Calculations on BiIn$_{2}$GaI$_{6}$ (space group R3, #146) with r2SCAN+rVV10 yield a Ga quadrupolar coupling constant C$_{Q}$ (absolute value) of 1.47 MHz and a max. NQR freq. (Ga) of 0.737 MHz.

Calculations on Cu3Au2Zn8 (space group Cmmm) with r2SCAN yield a reflectance at 450 nm of 68 %, a reflectance at 550 nm of 80 %, a reflectance at 633 nm of 85 % and a reflectance at 650 nm of 85 %.

With r2SCAN, we obtain for Li4CaTeI4 (space group C2/m) a modulus of elasticity in shear of 8 GPa and a Young's modulus E of 20 GPa.

With r2SCAN, we obtain for CaZrAs2 (space group R-3m) a K$_{0}$ of 77 GPa.

Calculations on Tl3CuF6 (space group R-3m) with r2SCAN yield a formation energy relative to the convex hull of 56 meV/atom, a cohesive energy per atom of 3.44 eV atom⁻¹, a density of 7.43 g cm⁻³ and a formation energy with SOC of -1.836 eV atom⁻¹.

With DD-PBE0, we obtain for PbTi$_{4}$O$_{9}$ (space group C2, #5) (with the lattice vectors of PbGe$_{4}$O$_{9}$) a calculated electronic band gap of 4.60 eV.

Calculations on Ca6Ga7O16 (space group I-43d) with r2SCAN yield a modulus of elasticity in shear of 41 GPa and a Young's modulus E of 108 GPa.

Calculations on Ba$_{2}$ZnTe$_{2}$F$_{2}$ (space group P$\bar{4}$m2, #115) (applied [001]–[100] shear of +3.38%) with r2SCAN yield an ε$_{s}$ of 12.1.

With r2SCAN+rVV10 shifted to the HSE06 gap, we obtain for CsReBrCl3 (space group Ama2) a refractive index at 589 nm for light polarized along a of 1.53, a refractive index along the b axis at 589 nm of 1.56 and a n$_{c}$(589 nm) of 2.13.

Calculations on Ti$_{8}$AlC$_{4}$ (space group I4/m, #87) with r2SCAN yield a K$_{0}$ of 154 GPa.

Calculations on Ca3HfPt4 (space group P4/mmm) with r2SCAN yield a calculated electronic band gap of 0.00 eV.

Calculations on Cu2Mg11O13 (space group C2/m) (at 300 K) with r2SCAN yield a phonon frequency below which 50% of the heat is carried for a grain size of 100 nm of 175 1/cm and a phonon frequency below which 90% of the heat is carried for a grain size of 100 nm of 378 1/cm.